We ran r2SCAN+rVV10 on rhenium(IV) fluoride [P42/mnm, #136] and found that its volume of the unit cell is 257.8 Å³ and its number of atoms in the cell is 20.
We ran MACE-MPA-0 (machine-learned potential) on cubic perovskite barium metagermanate [Pm-3m, #221] and found that its volume of the unit cell (Z = 1) is 62.95 Å³.
We ran r²SCAN on Sb2B2PAs3 [Cm, #8] and found that its volume of the unit cell is 338.0 Å³ and its number of atoms in the cell is 16.
We ran HSE06 on In2Hf5N3 [R-3m, #166] and found that its volume of the unit cell (hexagonal axes, Z = 3) is 470.6 Å³.
We ran PBE on NiPt [P4/nmm, #129] and found that its volume of the unit cell is 53.52 Å³ and its number of formula units Z is 2.
When Hg2Zn3BeS5Se [Cm, #8] is calculated with PBEsol, the volume of the unit cell (Z = 2) is 494.8 Å³.
We ran r²SCAN on InGa3Al2As6 [Pmm2] and found that its volume of the unit cell is 284.3 Å³ and its number of atoms in the cell is 12.
When beta-WB [Cmcm] is calculated with SevenNet-0 (machine-learned potential), the volume of the unit cell is 84.41 Å³ and the number of formula units Z is 4.
We ran r²SCAN on ZrHf2N [P63/mmc, #194] and found that its volume of the unit cell is 140.0 Å³, its number of formula units Z is 2 and its volume per atom is 17.50 Å³.
We ran PBE on Ga3ScO6 [Cm] and found that its volume of the unit cell is 232.1 Å³ and its number of formula units Z is 2.
We ran HSE06 on AgLa5 [P4/mmm, #123] and found that its volume of the unit cell (6 atoms) is 210.8 Å³.
We ran LDA on Ag3K3P2 [R-3m, #166] and found that its volume of the unit cell (hexagonal axes, Z = 3) is 583.1 Å³.
We ran PET-MAD-S 1.6 (machine-learned potential) on Sr3Ag2PdZn3Ga3 [Cm] and found that its volume of the unit cell is 560.6 Å³, its number of atoms in the cell is 24 and its volume per atom is 23.36 Å³.
We ran PBEsol on Al2SSe2 [Imm2] (remark: doubtful: two programs disagree under PBEsol) and found that its volume of the unit cell (10 atoms) is 236.6 Å³ and its volume per atom is 23.66 Å³.
When SnPb2F6 [Fmm2, #42] is calculated with r²SCAN, the volume of the unit cell (36 atoms) is 627.5 Å³.
When rock-salt indium(II) selenide is calculated with r2SCAN+D3(BJ)-ATM, the volume of the unit cell (Z = 4) is 198.6 Å³.
We ran PBEsol on Ru3Ir [Pmm2] and found that its volume of the unit cell is 53.90 Å³ and its number of formula units Z is 1.
We ran r2SCAN+D4 on C2H6O2S [Cmcm, #63] and found that its volume of the unit cell (Z = 4) is 400.4 Å³.
We ran HSE12s+SOC on CaAu5Zn [I-4m2] and found that its volume of the unit cell (14 atoms) is 266.1 Å³ and its volume per atom is 19.00 Å³.
When C20H26N10O14 [P-1] is calculated with r2SCAN+rVV10, the volume of the unit cell (70 atoms) is 604.1 Å³.
We ran r²SCAN on SnPd7P2 [I4/mmm, #139] and found that its volume of the unit cell (20 atoms) is 310.6 Å³.
We ran PBEsol on Ga2PSb [P-4m2, #115] and found that its volume of the unit cell is 96.19 Å³ and its number of formula units Z is 1.
We ran SOGGA on WC-type tantalum(III) nitride and found that its volume of the unit cell is 21.17 Å³ and its number of formula units Z is 1.
When manganese diphosphide [Pnnm, #58] is calculated with r²SCAN, the volume of the unit cell is 81.42 Å³ and the number of formula units Z is 2.